{"formula": "FeSb₃O₆", "sg": "Cc", "xc": "r2SCAN+U+rVV10", "mass per unit volume [g/cm³]": 5.59, "energy relative to competing phases [meV atom⁻¹]": 51}
{"formula": "amorphous Si72Y28 oxide", "xc": "r2SCAN+rVV10", "remark": "a learned potential made the glass", "mass density ρm [g/cm³]": 3.170, "Young's modulus E [GPa]": 80.5, "⟨CN_cation⟩": 4.68, "bond length (mean) [Å]": 1.891, "formation energy per atom (E_form) [eV atom⁻¹]": -3.20}
{"formula": "luzonite-type InGa3P4", "sg": "P-43m", "xc": "r2SCAN", "mass per unit volume [g/cm³]": 4.31, "energy relative to competing phases [meV atom⁻¹]": 25, "E_coh [eV atom⁻¹]": 3.52}
{"formula": "amorphous As₅Ge₅Si₅Te₈₅", "xc": "a learned potential", "ρ_mass [g/cm³]": 5.454, "total atom concentration [atoms/nm³]": 28.017, "mean coordination number ⟨r⟩": 2.520}